DFT results

r2SCAN+rVV10 run on InGaZnSnOx glass (In:Ga:Zn:Sn = 53:18:15:14) (remark: a learned potential made the glass) finished: minimum thermal conductivity at 300 K (Cahill-Pohl model) = 0.95 W m⁻¹ K⁻¹, Cahill-Pohl minimum thermal conductivity at high temperature = 1.1 W m⁻¹ K⁻¹, longitudinal sound velocity = 5.22 km s⁻¹, transverse sound velocity vt = 2.63 km s⁻¹
r²SCAN run on tetragonal Cr₂Pt₉Zn [P4/mmm, no. 123] finished: C11 = 328 GPa, C12 = 189 GPa, C13 = 193 GPa, C33 = 326 GPa, C44 = 112 GPa, C66 = 109 GPa
r²SCAN run on cubic MgMn₃Ni₄Sb₄ [P4̄3m, no. 215] finished: B0 = 105 GPa
r²SCAN run on La3In5 [Cmcm], neutral La vacancy, site 4c at 0 0.14 0.25, La-rich finished: formation enthalpy = 2.83 eV